Simulation summary

r²SCAN+rVV10 gives Cs$_2$SeBr$_6$ (cesium hexabromoselenate) in Fm-3m a net magnetic moment μ of 0.0 μB per atom.
r2SCAN gives MgPdZn2 in Fm-3m a net magnetic moment μ of 0.0 μB per atom.
r²SCAN+rVV10 gives Y$_2$CaPPo$_2$ in P-3m1 a net magnetic moment μ of 0.0 μB per atom.
HSE06 gives LiNaP$_2$O$_6$ in C222 a net magnetic moment μ of 0.0 μB per atom.
PBE gives Cr3VN4 in P-6m2 a net magnetic moment μ of 0.1 μB per atom.
r²SCAN+rVV10 gives Zr$_2$OSe$_3$ in P2$_1$/m a net magnetic moment μ of 0.0 μB per atom.
r²SCAN+rVV10 gives Mn$_2$Cu$_3$O$_4$F$_2$ in P-1 a net magnetic moment μ of 0.0 μB per atom.
PBEsol gives NiSmGe in P4/nmm (remark: 4f moments left out) a net magnetic moment μ of 0.0 μB per atom.